Simulation summary

According to HSE06@PBE, Sr2ZnN2 (space group I4/mmm) (on the lattice of Ca2ZnN2) has a calculated minimum direct energy gap of 1.766 eV.
According to GW (G₀W₀@PBEsol), ScAuO2 (space group P6_3/mmc) has a calculated minimum direct energy gap of 2.869 eV.
According to PBEsol, GaAl2P3 (space group I-4m2) (+1.6% uniaxial strain along [001], other dimensions held) has a calculated minimum direct energy gap of 1.770 eV.
According to r²SCAN+D3(BJ), a sheet of Sb2SSeTe (bilayer, 0° twist, Te atop Se) has a calculated minimum direct energy gap of 0.537 eV.